Computed values

Formula & Symmetry & System & Method & Remark & Result \\
\hline
bixbyite titanium(III) oxide & Ia-3 & double counting: following, bands: r2scan, kelvin: 600 & r2SCAN+DMFT at 600 K & - & magnetic ions' share of the states at the poorer edge of the gap by DMFT, taken as 0 if there is no gap or a wide band sets it 92 % \\
Zn3Fe8GaO16 & Pm & - & r2SCAN+U & - & effective density of valence states at 300 K 1.4e+20 per cm³; distance to the next valence band of its spin 1.74 eV; distance to the valence top of the other spin 0.97 eV \\
Zn11PdLa & C2/m & - & r2SCAN meta-GGA & - & formation energy -0.29 eV/atom \\
Ga2ZnSiAs4 & I-42m & point defect Vac_{Si} & HSE06 hybrid DFT & further charges may be stable & transition level above valence band (+2/0) 0.48 eV; transition level below conduction band (+2/0) 1.20 eV; transition level above valence band (0/-3) 1.23 eV; transition level below conduction band (0/-3) 0.45 eV; transition level above valence band (-3/-4) 1.64 eV; transition level below conduction band (-3/-4) 0.04 eV \\
Cu2MgCaP2 & P-3m1 & neutral point defect Ca_{i}, 24-atom cell & BEEF-vdW & - & density of states within about 0.4 eV of the Fermi level 0.250 states/eV per atom \\
RhSeI & P21/m & sheet, 2 layers & HSE06+D3 & - & cleavage energy 0.23 J/m2 \\
CrMnAl2 & P4mm & - & r2SCAN meta-GGA & - & absorption of a small sphere in water (400 to 700 nm) 10 μm²/μm³; absorption of a small sphere in water (700 to 1350 nm) 3.4 μm²/μm³ \\
GaZnAgTe3 & Cm & - & G₀W₀@r2SCAN (with r2SCAN's spin-orbit coupling added) & - & calculated least direct gap by G0W0 with spin-orbit coupling 1.00 eV; calculated excess of the least direct gap over the band gap by G0W0 with spin-orbit coupling 0.00 eV \\
Tl4PoSe4 & C2/m & - & HSE06 hybrid DFT & - & calculated least direct gap 0.87 eV; calculated band gap with spin-orbit coupling 0.00 eV \\
Ag3HfF7 & Cm & - & r2SCAN+rVV10 & - & density 6.87 g/cm³; energy above competing phases 27 meV/atom; cohesive energy 4.55 eV/atom \\
Al3RuCo2 & P4/mmm & - & r2SCAN meta-GGA & - & reflectance (450 nm) 40 %; reflectance (550 nm) 49 %; reflectance (633 nm) 53 %; reflectance (650 nm) 53 % \\
Nb3CaS6 & P6322 & - & r2SCAN meta-GGA & - & interband ε2 (3 eV) 9.0; interband ε2 (5 eV) 11 \\
Ti2N/ZnO(0001) interface & - & - & r2SCAN meta-GGA & - & interface energy -2.53 J/m² \\
PtNiCaSi2 & I-4m2 & - & r2SCAN meta-GGA & - & permittivity at 633 nm (ε1) -4.9; permittivity at 633 nm (ε2) 8.6 \\
As2Se2S & C2/m & point defect F_{S} & HSE06 hybrid DFT & - & transition level above valence band (+1/-1) 0.77 eV; transition level below conduction band (+1/-1) 0.34 eV \\
BaHfBi2 & R-3m & -1% biaxial strain in the (0001) plane & r2SCAN meta-GGA & without LO-TO splitting & highest zone-center phonon 127 cm-1 \\
Pd9Mn7 & I4/mmm & at 300 K & r2SCAN meta-GGA & - & cubic forces at classical thermal displacements percent of harmonic 18; four phonon percent of heat carrying phonons scattering 7 \\
Al5Pt4Y2 & Fmmm & - & r2SCAN meta-GGA & - & elastic constant (C44) 56.1 GPa; elastic constant (C55) 77.5 GPa; elastic constant (C66) 66.1 GPa \\
Ba on InAlAs2(001) & - & - & r2SCAN with HSE06 band edges & this method failed a lab check: a barrier's change between two contacts on one III–V crystal; this method failed a lab check: a barrier's change between two nitrides or other such compounds on Si or Ge & electron barrier 0.460 eV; hole barrier 0.900 eV \\
ZnCdMg2S4 & Amm2 & - & PET-OMAD-S+D3(BJ) (machine-learned potential) & without LO-TO splitting & highest zone-center phonon 376 cm-1 \\
potassium molybdate(40-1) surface & C2/m & - & r2SCAN+rVV10 & - & surface energy 0.39 J/m2 \\
Ru2BaSiP & I4mm & -3% uniaxial strain along [001] & HSE06 hybrid DFT & - & calculated band gap 0.00 eV \\
Cu3Er3Sb4 & I-43d & at 600 K & r2SCAN meta-GGA & - & median free path (heat carriers) 16 nm; median speed (heat carriers) 2.2 km/s; median lifetime (heat carriers) 7.7 ps \\
zinc-blende SiGe & - & Vac_{Si}-As_{Si} associate, an ordered alloy & HSE06 hybrid DFT & As_Si–v_Si(+1) can rearrange into a lower defect; another spin is within 0.1 eV & net spin moment (charge +1) 2 μB \\